Mn5(TeO3)4Cl2 (space group P21/c) by r2SCAN+U+rVV10 -> Mn 3d orbital occupancy per atom 5.2, centroid of the occupied Mn 3d PDOS (E_VBM = 0) -2.56 eV, Te 5s orbital occupancy per atom 1.3, centroid of the occupied Te 5s PDOS (E_VBM = 0) -9.18 eV, Te 5p orbital occupancy per atom 1.9, centroid of the occupied Te 5p PDOS (E_VBM = 0) -5.20 eV